| Formula | Space group | Case | Method | Remark | Result |
|---|---|---|---|---|---|
| Cu2GeO3 | Imm2 | - | r²SCAN | - | small-sphere absorption in water over the 400–700 nm range 5.6 μm²/μm³; small-sphere absorption in water over the 700–1350 nm range 2.3 μm²/μm³ |
| Bi2Au2SrBa (10-12) surface | P-3m1 | - | r2SCAN+rVV10 | - | surface formation energy 0.65 J/m^2 |
| non-crystalline O0.6667Zr0.1667Si0.1667 | - | Cu interstitial defect (Cu_i), at the VBM, averaged over sites, with fcc copper as the elemental reference | r²SCAN | the same calculation in HSE06 failed its lab check; a learned potential made the glass | formation energy in charge state +3 -2.31 eV; formation energy in charge state +2 -2.57 eV; formation energy in charge state +1 -1.44 eV; formation energy in charge state 0 2.47 eV; formation energy in charge state -1 6.11 eV |
| AgCu2PS4 | I-42m | interstitial S, in the growth that favours it most | r2SCAN with HSE06 band edges | - | defect formation energy at the valence band maximum (q = 0) 2.01 eV; defect formation energy at the valence band maximum (q = -1) 4.24 eV; defect formation energy at the valence band maximum (q = -2) 6.16 eV |